Computed values

BAs (R-3m)
functional: GGA-PBEsol
volume of the unit cell (hexagonal axes, 12 atoms): 165.9 Å³

Ag2Mg7 (C2/m)
functional: r²SCAN
unit cell volume (Z = 2): 359.1 Å³

AlGa3P4 (P3m1)
functional: PET-OMAD-S (machine-learned potential)
unit cell volume: 161.6 Å³
number of formula units Z: 1

In2Te2Se (Imm2)
functional: r2SCAN+rVV10
volume of the unit cell: 338.0 Å³
number of formula units Z: 2

Sn2Mn2Li3 (P4mm)
functional: r²SCAN
cell volume (14 atoms): 275.2 Å³
volume per atom: 19.66 Å³

Pt2GeSi (P21/m)
functional: SevenNet-0 (machine-learned potential)
unit cell volume: 130.2 Å³
number of atoms in the cell: 8

SnRaF6 (R-3)
functional: PET-MAD-S 1.6 (machine-learned potential)
conventional cell volume (hexagonal axes): 369.3 Å³
number of formula units Z: 3

Rh4Fe3Mg (Pmmm)
functional: r²SCAN
volume of the unit cell (Z = 1): 109.5 Å³